quadruple perovskite CaCu3Mn4O12 (Im-3) (double counting: following, kelvin: 600) was studied in PBEsol+DMFT at 600 K, where its magnetic ions' share of the states at the poorer edge of the gap by DMFT, taken as 0 if there is no gap or a wide band sets it equals 46 %. Within PBEsol+DMFT at 600 K with a fixed double counting, Fe2Pd3CuAl6 (Immm) (double counting: fixed, bands: pbesol, kelvin: 600) is found to have a magnetic ions' share of the states at the poorer edge of the gap by DMFT, taken as 0 if there is no gap or a wide band sets it of 0.00 %.